First-principles data

Compound; Theory; Remark; Result
hexagonal Ti2AlN (0001) on hexagonal Si3N4 (10-10); r²SCAN+rVV10; this method failed a lab check: work of separation; W_sep 4.06 J/m²
Tl (0001) deposited on rutile-type TiO2 (101); r²SCAN+rVV10; this method failed a lab check: a work of adhesion's change between two substrates; "W_sep 0.52 J/m²; work of adhesion (capped at twice the metal surface energy) 0.52 J/m²; contact angle (CA) 84 deg"
trigonal B2O3 (01-11) on cubic CdSe (110); r²SCAN+rVV10; -; "W_sep 0.19 J/m²; shortest nearest-neighbor distance across the interface 3.12 Å; potential step due to the interface dipole -0.21 eV"
cubic Pd (100) on cubic ThP (100); r²SCAN+rVV10; -; "W_sep 3.60 J/m²; shortest nearest-neighbor distance across the interface 2.32 Å; work function of the film minus that of the substrate 2.24 eV"
Fm-3m CsH(110) on Fm-3m CaF2(110), fit 2; r²SCAN+rVV10; -; "W_sep 0.427 J/m²; shortest nearest-neighbor distance across the interface 2.23 Å; potential step due to the interface dipole 0.0861 eV"
orthorhombic ScAlN2 (010) [wurtzite (10-10)] on rhombohedral SrZrN2 (10-14); r²SCAN+rVV10; -; "W_sep 1.48 J/m²; shortest nearest-neighbor distance across the interface 2.28 Å; potential step due to the interface dipole 0.572 eV"
cubic TiRu (100) on cubic TiN (100); r²SCAN+rVV10; -; "W_sep 4.82 J/m²; shortest nearest-neighbor distance across the interface 2.06 Å; work function of the film minus that of the substrate 1.12 eV"
hexagonal CuS (0001) on W (111) [Im-3m]; r²SCAN+rVV10; -; "W_sep 3.78 J/m²; shortest nearest-neighbor distance across the interface 2.22 Å; work function of the film minus that of the substrate -0.332 eV"
tetragonal AlInP2 (112) [zincblende (110)] on cubic AlP (110); r²SCAN+rVV10; -; "W_sep 2.18 J/m²; shortest nearest-neighbor distance across the interface 2.35 Å; potential step due to the interface dipole -0.104 eV"
Fm-3m TaN(100) on P63/mmc C(0001); r²SCAN+rVV10; -; "W_sep 0.662 J/m²; shortest nearest-neighbor distance across the interface 3.06 Å; work function of the film minus that of the substrate -1.02 eV"
P63/mmc PtSn(10-11) on P63/mmc BN(0001); r²SCAN+rVV10; this method failed a lab check: work of separation; W_sep 0.479 J/m²
P42/mnm RuO2(100) on P-3m1 Tm2O2S(0001); r²SCAN+rVV10; this method failed a lab check: work of separation; W_sep 1.70 J/m²
orthorhombic In4Te3 (100) on rhombohedral RbYS2 (10-14); r²SCAN+rVV10; -; "W_sep 0.55 J/m²; shortest nearest-neighbor distance across the interface 2.59 Å; potential step due to the interface dipole 1.36 eV"
R-3m PdCoO2(0001) on Fm-3m Cu(111); r²SCAN+rVV10; -; "W_sep 4.24 J/m²; shortest nearest-neighbor distance across the interface 2.37 Å; work function of the film minus that of the substrate -0.494 eV"
cubic YbHg (111) on hexagonal V2AlC (0001); r²SCAN+rVV10; -; "W_sep 2.84 J/m²; shortest nearest-neighbor distance across the interface 2.79 Å; work function of the film minus that of the substrate -1.04 eV"
cubic CaS (100) on monoclinic La2SiO5 (10-1); r²SCAN+rVV10; -; "W_sep 0.88 J/m²; shortest nearest-neighbor distance across the interface 2.25 Å; potential step due to the interface dipole 0.22 eV"
Cu (001) deposited on CoSi (001); r²SCAN+rVV10; -; "W_sep 3.19 J/m²; work of adhesion (capped at twice the metal surface energy) 3.19 J/m²; contact angle (CA) 55 deg; interfacial separation 1.83 Å"
Pd (001) deposited on Si-terminated W5Si3 (110); r²SCAN+rVV10; this method failed its lab check; "W_sep 4.20 J/m²; work of adhesion (capped at twice the metal surface energy) 4.20 J/m²; contact angle (CA) 1 deg"
rhombohedral InSe (0001) on cubic Mg2Sn (111); r²SCAN+rVV10; -; "W_sep 0.389 J/m²; shortest nearest-neighbor distance across the interface 2.93 Å; potential step due to the interface dipole 0.936 eV"
tetragonal Ba3In2O6 (001) on cubic GeTe (100); r²SCAN+rVV10; -; "W_sep 0.93 J/m²; shortest nearest-neighbor distance across the interface 1.92 Å"
Fm-3m PbSe(110) on Fd-3m Si(110), fit 2; r²SCAN+rVV10; -; "W_sep 1.23 J/m²; shortest nearest-neighbor distance across the interface 2.32 Å; potential step due to the interface dipole -0.942 eV"
cubic NbIr3 (100) on tetragonal Pt2Si (112), lattice match 3; r²SCAN+rVV10; -; "W_sep 4.40 J/m²; shortest nearest-neighbor distance across the interface 2.35 Å; work function of the film minus that of the substrate -0.256 eV"
cubic Cu (111) on cubic SmRh (111); r²SCAN+rVV10; -; "W_sep 3.27 J/m²; shortest nearest-neighbor distance across the interface 2.53 Å; work function of the film minus that of the substrate 1.27 eV"
orthorhombic AlGaN2 (110) [wurtzite (10-10)] on tetragonal RbN3 (100); r²SCAN+rVV10; -; "W_sep 0.85 J/m²; shortest nearest-neighbor distance across the interface 1.98 Å; potential step due to the interface dipole 1.93 eV"
P-3m1 SrMg2As2(0001) on P41212 TeO2(110); r²SCAN+rVV10; -; "W_sep 0.90 J/m²; shortest nearest-neighbor distance across the interface 1.93 Å; potential step due to the interface dipole 0.02 eV"
tetragonal TaP (103) on tetragonal PrSF (001); r²SCAN+rVV10; this method failed a lab check: work of separation; W_sep 0.59 J/m²
rhombohedral PdCoO2 (01-12) on orthorhombic InOF (101); r²SCAN+rVV10; this method failed a lab check: work of separation; W_sep 1.61 J/m²
cubic Co (100) on tetragonal MgF2 (100); r²SCAN+rVV10; this method failed a lab check: work of separation; W_sep 0.54 J/m²
Pa-3 PdAs2(100) on P4mm BaTiO3(210); r²SCAN+rVV10; this method failed a lab check: work of separation; W_sep 1.00 J/m²
hexagonal MoS2 (0001) on trigonal HfS2 (0001); r²SCAN+rVV10; -; "W_sep 0.289 J/m²; shortest nearest-neighbor distance across the interface 3.39 Å; potential step due to the interface dipole -0.00803 eV"
cubic Ag2O (110) on hexagonal SrP (10-10); r²SCAN+rVV10; -; "W_sep 2.20 J/m²; shortest nearest-neighbor distance across the interface 2.32 Å; potential step due to the interface dipole 1.33 eV"
hexagonal InN (10-10) on orthorhombic TiP2S6 (100); r²SCAN+rVV10; -; "W_sep 1.16 J/m²; shortest nearest-neighbor distance across the interface 1.63 Å; potential step due to the interface dipole -0.76 eV"